When NiCl₃ (nickel trichloride) in #43 is calculated with GGA-PBE, the unit cell volume (64 atoms) is 1459 Å³ and the volume per atom is 22.79 Å³. We ran r²SCAN on LuMgFe₈B₂ in #191 and found that its unit cell volume (12 atoms) is 151.3 Å³. We ran r2SCAN+rVV10 on Ag₂₂Cu₈TiTa₈MoTe₃₆Se₄ in #81 and found that its unit cell volume is 2369 Å³ and its number of atoms in the cell is 80. We ran r²SCAN on Y₃IrPt₂Sn₃ in #189 and found that its unit cell volume is 193.1 Å³ and its number of formula units Z is 1. We ran GGA-PBEsol on Ag (silver) and found that its unit cell volume (4 atoms) is 66.52 Å³. When Cs₂Rb₂BeAsP in #160 is calculated with WC, the unit cell volume (hexagonal axes, Z = 3) is 805.8 Å³ and the volume per atom is 38.37 Å³. When Sc₂Co in #140 is calculated with r2SCAN+rVV10, the unit cell volume is 222.6 Å³, the number of formula units Z is 4 and the volume per atom is 18.55 Å³. When Pb₃Si in #115 is calculated with r²SCAN, the unit cell volume is 143.4 Å³, the number of formula units Z is 1 and the volume per atom is 35.85 Å³. When Ti₄PtAl₅ in #123 is calculated with EAM (force field) (remark: doubtful: it relaxed to a cell whose proportions differ from the given one's by over 8%), the unit cell volume (Z = 1) is 168.8 Å³. We ran PET-MAD-S 1.6 (machine-learned potential) on CaZn₂PSb in #156 and found that its unit cell volume is 110.4 Å³ and its number of atoms in the cell is 5. We ran vdW-DF2 on BaO2 in Immm and found that its unit cell volume (Z = 2) is 117.5 Å³. We ran GGA-PBEsol on MgCoPt₂B in #123 and found that its unit cell volume is 65.52 Å³ and its number of atoms in the cell is 5. When CsV6Sn2Sb4 in C2/m is calculated with r2SCAN+rVV10, the unit cell volume is 614.1 Å³ and the number of atoms in the cell is 26. We ran r2SCAN+U on Li₅Ti₂V₅O₁₂ in #1 and found that its unit cell volume (Z = 1) is 218.2 Å³. We ran r²SCAN on HfNi15Cu14H16 in P4 and found that its unit cell volume is 371.2 Å³, its number of atoms in the cell is 46 and its volume per atom is 8.070 Å³. We ran EAM (force field) on Ni₃Al₅ in #12 and found that its unit cell volume (Z = 2) is 205.4 Å³ and its volume per atom is 12.83 Å³. When Ga₃₅VN₃₆ in #156 is calculated with r²SCAN, the unit cell volume is 820.8 Å³, the number of atoms in the cell is 72 and the volume per atom is 11.40 Å³. We ran GGA-PBEsol on AlB₃N₃P in #160 and found that its unit cell volume (hexagonal axes, Z = 3) is 203.1 Å³ and its volume per atom is 8.462 Å³. We ran r2SCAN+rVV10 on YScP2 in P4/mmm and found that its unit cell volume is 83.40 Å³ and its number of atoms in the cell is 4. When SrAuO₂ in #166 is calculated with r²SCAN, the unit cell volume (hexagonal axes, Z = 3) is 238.6 Å³. We ran r²SCAN on Ti₂Ni₃Si in #194 and found that its unit cell volume is 148.6 Å³ and its number of formula units Z is 2. When KAg2NbBr8 in P-1 is calculated with r2SCAN+rVV10, the unit cell volume (Z = 1) is 364.3 Å³. When GeSi2N4 in I-42d is calculated with GFN1-xTB (tight binding), the unit cell volume is 305.4 Å³ and the number of atoms in the cell is 28. When PbCrF₆ in #166 is calculated with mBEEF, the unit cell volume (hexagonal axes) is 316.6 Å³, the number of atoms in the cell is 24 and the volume per atom is 13.19 Å³.